Q: What does HSE06 with spin–orbit coupling give for hole transport in SrCaZnAs2 (Cmc21)?
A: The highest power factor over relaxation time (with a coefficient of at least 100 microvolt per K, 300 K) is 4.0 ×10¹⁰ W/(m K² s).

Q: What does r2SCAN give for SC16 GaAs?
A: The calculated band gap is 0.00 eV.
Experiment gives GaAs (sphalerite, F-43m) a band gap of 1.43 eV (at Γ).

Q: What does r2SCAN give for neutral hydrogen in an interstitial position (H(i)) in Sc5Sn2Sb (I4/mcm) (calculated in a cell of 32 atoms)?
A: The density of states within about 0.4 eV of the Fermi level is 1.027 states/eV per atom.

Q: What does r2SCAN give for Na8HfP4 (Fd-3m)?
A: The bulk over shear modulus is 1.92, the longitudinal sound speed is 4.38 km/s, the transverse sound speed is 2.43 km/s, the mean sound speed is 2.71 km/s, the Debye temperature is 279 K and the minimum lattice thermal conductivity is 0.62 W/(m K).

Task: estimate the rVV10 result for Hg3As2I2 (C2/m).
Answer: lowest optical phonon at the zone centre (negative if imaginary) 23.92 cm⁻¹

Task: estimate the r2SCAN result for La2ZnIn3 (Fmmm).
Answer: states at the Fermi level per eV per atom of its element (La 5d) 1.13, states at the Fermi level per eV per atom of its element (La 4f) 0.081, states at the Fermi level per eV per atom of its element (Zn 3d) 0.012, states at the Fermi level per eV per atom of its element (In 5s) 0.014 and states at the Fermi level per eV per atom of its element (In 5p) 0.31

Q: What does r²SCAN+rVV10 give for Zn2(TeO3)Br2 (Pccn)?
A: The calculated band gap is 3.78 eV.

Q: What does r2SCAN give for Ag2Cr2SiS6 (C2/m)?
A: The electron density of states mass is 3.4 m_e, the effective density of conduction states at 300 K is 1.6e+20 per cm³, the distance to the next conduction band of its spin is 0.06 eV, the hole mass is 1.3 m_e, the hole density of states mass is 2.3 m_e and the effective density of valence states at 300 K is 8.9e+19 per cm³.

Task: estimate the r2SCAN result for Co3Pb on top of a-ZrO2 (remark: a learned potential made the glass; this method failed a lab check: effective work function on HfO₂).
Answer: effective work function 4.33 eV

Q: What does r2SCAN give for the (-111) surface plane of CuSF (P-1)?
A: The surface energy is 0.35 J/m2.

Q: What does PBEsol give for SrLa2SnO6 (R3) (fixed CaLa2SnO6 cell)?
A: The lowest optical phonon at the zone centre (negative if imaginary) is 109.3 cm⁻¹, the mean electronic relative permittivity is 4.457, the long-wavelength refractive index (mean over directions) is 2.111 and the birefringence (extraordinary less ordinary index) is -0.075.

Task: estimate the r2SCAN result for Ca6Ge2ON (Fm-3m).
Answer: nearest neighbours (Ca–N) 2.35 Å, nearest neighbours (Ca–O) 2.39 Å and nearest neighbours (Ca–Ge) 3.36 Å

Q: What does HSE06 give for Fe on Sr's site in cubic SrTiO3 (Pm-3m) (remark: further charges may be stable; The perfect crystal gains by a distortion that a defect or a carrier set off in another calculation, so it is probably unstable at 0 K, and these numbers are for the undistorted form)?
A: The zero phonon line (hole capture at charge 0) is 1.98 eV, the relaxation energy (hole capture at charge 0) is 1.13 eV, the mean phonon energy (hole capture at charge 0) is 60 meV, the classical barrier to nonradiative capture (hole capture at charge 0) is 0.16 eV, the emission peak if radiative (hole capture at charge 0) is 0.85 eV and the emission width at 300 K (hole capture at charge 0) is 0.68 eV.

Q: What does r2SCAN give for beta-ZrSi (Cmcm)?
A: The interband ε2 (3 eV) is 16 and the interband ε2 (5 eV) is 11.

Task: estimate the r2SCAN result for the (01-12) surface plane of Mo6Fe7 mu phase (top layer Mo2Fe2, then Fe, Mo, Fe, Mo, Fe, Mo2Fe2 and MoFe2).
Answer: moment within spheres of topmost atoms (Fe) 2.98 μB

Task: estimate the r²SCAN+U result for the (100) surface plane of Rb2LiVCl6 (C2/m) (top layer Rb, then Cl).
Answer: moment within spheres of topmost atoms (V) 1.75 μB